Calculated properties

3R-calcium disilicide; r²SCAN; conventional cell volume (hexagonal axes) 201.7 Å³; number of formula units Z 3
MgZnO2 (magnesium zinc oxide) (P-3m1); GGA-PBEsol; conventional cell volume 114.6 Å³; number of formula units Z 3; volume per atom 9.548 Å³
intermetallic Cs3Au3Sn2 (R-3m); r²SCAN; unit cell volume (hexagonal axes) 968.2 Å³; number of formula units Z 3
CdB2ZrS3O3 (P1); r²SCAN; unit-cell volume 172.1 Å³; number of atoms in the cell 10
intermetallic Nb12MoW3 (I4/mmm); r²SCAN; volume of the unit cell 554.2 Å³; number of formula units Z 2
In2Ga3AsN4 (P1); r²SCAN; conventional cell volume 148.1 Å³; number of formula units Z 1
H30Si14C6O25 (P1); r2SCAN+rVV10; volume of the conventional unit cell (75 atoms) 1123 Å³
CaTiVCoCu (Cmcm); r²SCAN; unit cell volume 735.6 Å³; number of atoms in the cell 40
Sc2AgF8 (C2/m); PET-MAD-S 1.6 (machine-learned potential); unit cell volume 278.8 Å³; number of formula units Z 2
La3Y3Zn3Al2Ga (Imm2); HISS+SOC; volume of the unit cell 607.1 Å³; number of atoms in the cell 24
CuFeHf2O6 (copper iron hafnium oxide) (P-1); r2SCAN+U; volume of the unit cell 976.8 Å³; number of atoms in the cell 80; volume per atom 12.21 Å³
FeWCl6 (iron tungsten chloride) (R3); r2SCAN+U+rVV10; unit cell volume (hexagonal axes) 1056 Å³; number of atoms in the cell 48
vanadyl molybdate (P4/n); r2SCAN+D3 (remark: D3 may have made this false); unit cell volume (Z = 2) 181.0 Å³
NaSrP (sodium strontium phosphide) (P4/nmm); r²SCAN; cell volume V 153.6 Å³; number of atoms in the cell 6
intermetallic Ca2Pt4Al3 (Cmce); r²SCAN; unit cell volume (36 atoms) 639.4 Å³
Ca4Rh9Pb3B2 (calcium rhodium lead boride) (P-6m2); r²SCAN; unit-cell volume 316.3 Å³; number of atoms in the cell 18
Ca2Ir2GeSi (P4mm); r²SCAN; unit cell volume 119.8 Å³; number of formula units Z 1
MgIn2GeO6 (P4/mmm); MACE-MPA-0 (machine-learned potential); cell volume (Z = 1) 113.3 Å³
cadmium tin nitride (I-42d); HSE; unit cell volume (Z = 4) 247.4 Å³
intermetallic HfPdAu2 (Pmmn); r2SCAN+rVV10; volume of the unit cell (Z = 2) 135.9 Å³; volume per atom 16.99 Å³
LuPtI (R-3m); r2SCAN+D3; cell volume V (hexagonal axes) 501.8 Å³; number of formula units Z 6
Tl3AsS4 fangite; r2SCAN+rVV10; unit cell volume (Z = 4) 870.4 Å³
intermetallic HfNi3 (P6_3/mmc); GGA-PBE; volume of the unit cell 103.5 Å³; number of formula units Z 2
SrCuAuGe2 (strontium copper gold germanide) (I-4m2); r²SCAN; volume of the conventional unit cell (10 atoms) 199.8 Å³; volume per atom 19.98 Å³